According to PBEsol, NpAsTe in P4/nmm, no. 129 has a unit-cell volume (Z = 2) of 142.8 Å³.
According to r2SCAN, Ti$_{3}$C$_{2}$N in Immm, no. 71 has a volume of the unit cell (Z = 2) of 118.8 Å³.
According to LDA, MgHfO$_{3}$ in I4/mcm, no. 140 has a volume of the conventional unit cell of 236.1 Å³ and a number of formula units Z of 4.
According to SCC-DFTB (tight binding), 4H-Ag has a volume of the unit cell (4 atoms) of 77.11 Å³.
According to PBEsol, Sc$_{2}$CSe in R3m, no. 160 has a volume of the unit cell (hexagonal axes) of 246.4 Å³, a number of formula units Z of 3 and a volume per atom of 20.53 Å³.
According to r2SCAN, VN in Fm$\bar{3}$m, no. 225 has a conventional cell volume (8 atoms) of 68.83 Å³.
At the PET-OMat-S (machine-learned potential) level, scheelite-type KRuO$_{4}$ shows a unit-cell volume (24 atoms) of 433.4 Å³.
According to PBEsol, Rh$_{2}$CdHg$_{3}$ in Cmmm, no. 65 has a unit-cell volume of 209.4 Å³ and a number of formula units Z of 2.
According to MACE-MPA-0 (machine-learned potential), Cu2FeCl4 in I-42m has a cell volume V of 327.0 Å³ and a number of atoms in the cell of 14.
At the PET-MAD-S 1.6 (machine-learned potential) level, Pt2GaSb in Pmn21 shows a unit cell volume of 143.6 Å³ and a number of formula units Z of 2.
According to PBEsol, MgZnCo$_{4}$O$_{8}$ in F$\bar{4}$3m, no. 216 has a volume of the conventional unit cell (56 atoms) of 526.6 Å³.
According to PBEsol, Sc$_{4}$Rh$_{4}$TeS$_{3}$ in P$\bar{4}$3m, no. 215 has a unit cell volume of 211.8 Å³ and a number of formula units Z of 1.